Calculated properties

| Formula | Symmetry | Method | Result |
|---|---|---|---|
| monoclinic Zr(H2PO4)(PO4)·2H2O | P21 | r2SCAN+rVV10 shifted to the HSE06 gap | refractive index at 589 nm (along b) 1.58; refractive index at 589 nm (at 22° from c) 1.58; refractive index at 589 nm (at 11° from a) 1.60 |
| rhombohedral Pt2SnBi3 | R-3 | r2SCAN+rVV10 | ratio of the second-greatest to the greatest of the three principal plasma energies 0.87; share of sunlight that a flat surface absorbs 34 %; transmittance of daylight through a film 200 nm thick 0.00 %; plasmonic quality −ε1/ε2 at 555 nm 0.30; reflectance at 555 nm 64 %; contrast of the reflectance between polarisations at 555 nm 1 points |